According to r²SCAN+rVV10, Eu4OBr6 [P63mc] (at 300 K) has a phonon thermal conductivity along the a axis of 0.66 W/m-K, a lattice thermal conductivity along the b axis of 0.66 W/m-K and a lattice part of the thermal conductivity along c of 0.63 W/m-K.
At the r2SCAN meta-GGA level, Al1 Ni2 Ta1 [P6₃/mmc] shows a magnetic moment per atom of 0.04 Bohr magnetons per atom.
According to r²SCAN+rVV10, ordered Mg₀.₅Hg₀.₂₅Cd₀.₂₅Se [I-42m] has an a-axis lattice thermal conductivity at room temperature (r2SCAN, phonon BTE) of 2.23 W/m-K, a b-axis κ_l at room temperature obtained by solving the BTE with the r²SCAN functional of 2.23 W/m-K, a lattice thermal conductivity κ_L in the c direction at room temperature from the phonon BTE with the r2SCAN functional of 1.25 W/m-K, a mean free path above which phonons carry half of the heat at room temperature (Boltzmann transport, r²SCAN) of 15.3 nm, a r2SCAN-BTE orientationally averaged lattice thermal conductivity at room temperature in the isotopically pure limit of 1.94 W/m-K and a 4-phonon to total scattering rate ratio for heat-carrying modes (phonon BTE, r2SCAN, 300 K) of 27.1 %.
According to r²SCAN+rVV10, Bi1 Co1 La3 [Pnma] has a V/N of 30.1 A^3/atom.
According to r2SCAN meta-GGA, Na1 O6 U1 V1 [P2₁/c] has an energy above hull (E_hull) of 0.0 meV atom⁻¹, an atomisation energy per atom of 5.99 eV/atom, a ρ_calc of 5.21 g cm⁻³ and a DFT+SOC formation energy of -2.866 eV/atom.
According to PBEsol+DMFT, As4 Ca1 La1 Ni4 [P4/mmm] has a theoretical electronic band gap of 0.00 eV.
According to r²SCAN+rVV10 with HSE06 band edges, Zn_Sn in Se4 Sn1 Zn2 [I-4] (growth conditions giving the lowest defect formation energy) (remark: further charges may be stable) has an energy of defect formation with the Fermi level at the gap centre of 1.38 eV.
According to r²SCAN+rVV10, anti-K2NiF4-type K₄OBr₂ has a B/G of 2.03, a longitudinal acoustic velocity of 3.57 km/s, a transverse elastic wave velocity v_t of 1.95 km/s, an average sound velocity of 2.17 km/s, a Debye temp. of 207 K and a glass limit of κ_lat of 0.43 W/m-K.
At the r2SCAN meta-GGA level, Ag3 La2 Mg6 [P-62m] shows a V/N of 25.0 A^3/atom.
According to r2SCAN meta-GGA, La2CuAu2 [Immm] has a bulk modulus B of 76 GPa.
According to r2SCAN meta-GGA, Pt1 Ta5 W4 [P4/mmm] has a ħω_p of 4.56 eV, a √⟨v_F²⟩ of 4.92 ×10⁵ m/s, a ρλ of 13.1 ×10⁻¹⁶ Ω m², a minimum plasma energy ħω_p of 3.83 eV, an ω_p,max of 4.89 eV and a resistivity × MFP along the best axis of 11.1 ×10⁻¹⁶ Ω m².
According to r2SCAN meta-GGA, Sr2Ag3Ga [Pmm2] has a number of 4d electrons per silver atom in filled states of 9.9, a barycentre of the filled part of the Ag 4d band referenced to the Fermi energy of -5.00 eV, a number of 4s electrons per gallium atom in filled states of 1.6, a barycentre of the filled part of the Ga 4s band referenced to the Fermi energy of -6.07 eV, a number of 4p electrons per gallium atom in filled states of 2.9 and a barycentre of the filled part of the Ga 4p band referenced to the Fermi energy of -1.68 eV.
At the r²SCAN+rVV10 level, C15 LuIr₂(111) on a cubic MgSe₂(100) substrate (remark: this method failed a lab check: work of separation) shows an interface separation energy of 3.00 J m⁻².
According to r²SCAN+U, O10 Sc1 U3 [P-1] has a theoretical electronic band gap of 1.33 eV.
At the r2SCAN meta-GGA level, Ca3 Cu1 Pd3 [Cmcm] shows a Pd–Cu nearest-neighbor distance of 2.54 angstrom, a smallest palladium–palladium separation d_min of 2.71 angstrom and a Ca–Pd nearest-neighbor distance of 2.94 angstrom.
At the r²SCAN+rVV10 level, H2 Li1 O4 V1 [P2₁] shows an E_form of -1.92 eV/atom.